At the PBEsol level, intermetallic CsRbAuBi [Ama2, no. 40] shows a modulus of rigidity (Hill average) of 4.84 GPa, an aggregate Young's modulus Y (VRH) of 12.95 GPa, a Voigt-Reuss-Hill Poisson ratio ν_VRH of 0.339, a longitudinal wave velocity of the polycrystalline aggregate of 1.759 km s⁻¹ and a transverse wave speed c_T in a polycrystalline solid of 0.868 km s⁻¹. According to r2SCAN+rVV10, the osmium bromide OsBr4 [Pbca, no. 61] has an energy offset ΔE to the next same-spin valence band of 0.00 eV.